DFT results

## orthorhombic Hf3InN(130) surface (space group Cmcm, no. 63)
r2SCAN results
surface energy σ: 1.75 J/m²

## GeSi (space group R-3m)
HSE06 results
theoretical lowest direct bandgap: 1.19 eV

## rhombohedral Hg3ZnSe2Te2 (space group R3m, no. 160)
PBEsol results
softest optical mode frequency at q = 0 (negative if unstable): 19.40 cm⁻¹

## yttrium dihydride on a c-BN(001) substrate
r2SCAN results
specific interfacial energy: 2.55 J/m²

## hexagonal TmMn6Ge6 (space group P6/mmm, no. 191)
r2SCAN results
absorption cross section per particle volume (C_abs/V) for a small sphere immersed in water, 400 to 700 nm: 12 μm²/μm³
absorption cross section per particle volume (C_abs/V) for a small sphere immersed in water, 700 to 1350 nm: 4.0 μm²/μm³

## hafnium oxide (010) [Pbca] with a tetragonal Hf3Te2(001) overlayer
r2SCAN+rVV10 results
closest atomic contact across the interface: 3.07 Å
interfacial dipole energy: -0.96 eV

## hexagonal silicon(IV) oxide (space group P6_322, no. 182)
SCAN results
remark: doubtful
direction-averaged hole mass mh (harmonic mean): 1.658 mₑ

## FeCo7 (space group Fmmm)
r2SCAN results
bulk modulus B: 207 GPa

## tetragonal Y2Rh3IrGa4 (space group P-4m2, no. 115)
r2SCAN results
average volume per atom: 17.8 Å³ per atom

## monoclinic Pd3AuTe8 (space group C2/m, no. 12)
r2SCAN+rVV10 results
imaginary part of the dielectric constant due to interband transitions at 0.5 eV: 101
imaginary part of the dielectric constant due to interband transitions at 0.75 eV: 65
imaginary part of the dielectric constant due to interband transitions at 1 eV: 54
imaginary part of the dielectric constant due to interband transitions at 1.25 eV: 52
imaginary part of the dielectric constant due to interband transitions at 1.5 eV: 44
imaginary part of the dielectric constant due to interband transitions at 2 eV: 17

## BiTeSe (space group C2/m)
HSE06 + SOC results
undoped electrical conductivity over relaxation time along the third principal axis at 300 K: 0.0010 ×10¹⁸ per Ω m s
undoped electrical conductivity over relaxation time along the third principal axis at 600 K: 0.099 ×10¹⁸ per Ω m s
undoped electrical conductivity over relaxation time along the third principal axis at 900 K: 0.61 ×10¹⁸ per Ω m s

## monoclinic Cu2ZnSiTe2Se2 (space group C2, no. 5), electron carriers
HSE06 + SOC results
900 K Seebeck coefficient when doped to 1e+18 carriers per cubic centimeter: -537 uV/K
900 K Seebeck coefficient when doped to 1e+19 carriers per cubic centimeter: -344 uV/K
900 K Seebeck coefficient when doped to 1e+20 carriers per cubic centimeter: -174 uV/K